First-principles data

- VBr3 (vanadium(III) bromide) (No. 2), temperature: 300 K: r2SCAN+U+rVV10 κ_lat 2.1 W m-1 K-1, isotopically pure κ_ph 2.2 W m-1 K-1, lattice thermal conductivity including grain-boundary scattering (100 nm grains) 1.7 W m-1 K-1, thermal diffusivity due to phonons 1.5 mm²/s, volumetric specific heat at constant volume 1.44 MJ/(m³ K), C_v-weighted anharmonic phonon linewidth as % of frequency 2.2
- CrVO4-type indium phosphate, temperature: 300 K: r²SCAN κ_lat 10 W m-1 K-1, isotopically pure κ_ph 10 W m-1 K-1, lattice thermal conductivity including grain-boundary scattering (100 nm grains) 6.0 W m-1 K-1, thermal diffusivity due to phonons 4.6 mm²/s, volumetric specific heat at constant volume 2.25 MJ/(m³ K), C_v-weighted anharmonic phonon linewidth as % of frequency 1.7
- Y2CoGeO6 (P21/c), at 600 K: r2SCAN+U κ_lat 3.4 W m-1 K-1, isotopically pure κ_ph 3.4 W m-1 K-1, lattice thermal conductivity including grain-boundary scattering (100 nm grains) 2.9 W m-1 K-1, thermal diffusivity due to phonons 0.99 mm²/s, volumetric specific heat at constant volume 3.49 MJ/(m³ K), C_v-weighted anharmonic phonon linewidth as % of frequency 4.6
- RhSiTe3 (No. 148), temperature: 600 K: r2SCAN+rVV10 phononic part of the thermal conductivity for heat flow along the crystallographic a axis 11 W m-1 K-1, phonon thermal conductivity along b 11 W m-1 K-1, κ_L along c 0.81 W m-1 K-1